Computed values

| crystal | space group | system | method | remark | result |
|---|---|---|---|---|---|
| CsAgO | I4/mmm | cesium-site vacancy | r2SCAN+rVV10 with HSE06 band edges | further charges may be stable | transition level above valence band (0/-1) 0.63 eV; transition level below conduction band (0/-1) 2.11 eV |
| BaSi₂O₅ | Pnma | barium self-interstitial | DFT-HSE06 | further charges may be stable | transition level above valence band (+2/+1) 5.83 eV; transition level below conduction band (+2/+1) 0.78 eV |
| CuGa2AsS2 | I-4m2 | C on As's site | r2SCAN with HSE06 band edges | - | transition level above valence band (0/-1) 0.07 eV; transition level below conduction band (0/-1) 1.09 eV |
| InGa₃O₆ | P1̄ | gallium on the indium site | r2SCAN with HSE06 band edges | - | transition level above valence band (+1/0) 0.78 eV; transition level below conduction band (+1/0) 2.98 eV |